Computed values

- NiSnTe2 [R-3m]: r2SCAN cell volume (hexagonal axes) 288.1 Å³, number of atoms in the cell 12
- rhombohedral CaReF₆ [R3̄, rhombohedral]: HSE06 unit cell volume (hexagonal axes, 24 atoms) 439.3 Å³
- tetragonal Ta₂Ru₃ [I4/mmm, tetragonal]: PET-MAD-S 1.6 (machine-learned potential) unit-cell volume 156.8 Å³, number of formula units Z 2
- K2TlIn [F-43m]: PBE+D3(BJ) unit cell volume (16 atoms) 510.9 Å³
- cubic Li₂NiIn [F4̄3m, cubic]: MACE-MPA-0 (machine-learned potential) unit cell volume (16 atoms) 241.3 Å³
- orthorhombic Sr₂Y₂Se₅ [Pnnm, orthorhombic]: r2SCAN volume of the unit cell (36 atoms) 1029 Å³
- orthorhombic Si₈C₂SnGe₅ [Fmm2, orthorhombic]: PBEsol volume of the unit cell 1198 Å³, number of formula units Z 4
- tetragonal CuInBr₄ [I4̄, tetragonal]: r2SCAN (remark: doubtful: two programs disagree under PBEsol) conventional cell volume (12 atoms) 379.9 Å³
- CdZnTe2 [P3m1]: Stillinger-Weber (force field) conventional cell volume 124.1 Å³, number of formula units Z 1
- trigonal In₄P₂AsSb [P3m1, trigonal]: GFN1-xTB (tight binding) conventional cell volume 229.2 Å³, number of formula units Z 1
- Sr3Ce(CO3)3(PO4) [R3m]: r2SCAN+U unit cell volume (hexagonal axes, Z = 3) 812.7 Å³, volume per atom 12.90 Å³
- Zr3VC4 [Cmmm]: HSE06 unit cell volume 188.8 Å³, number of formula units Z 2